Calculations on the indium titanium sulfide InTi5S8 [#12] with r²SCAN yield a 5s-projected local density of states at the Fermi level per eV per indium atom of 0.024, a 5p-projected local density of states at the Fermi level per eV per indium atom of 0.13, a 3d-projected local density of states at the Fermi level per eV per titanium atom of 0.94 and a 3p-projected local density of states at the Fermi level per eV per sulfur atom of 0.074.